With r2SCAN, harmonic, at constant volume, we obtain for Hf2CSb (P63/mmc) a r2SCAN harmonic phonon heat capacity at 298 K of 87.2 J/(mol K).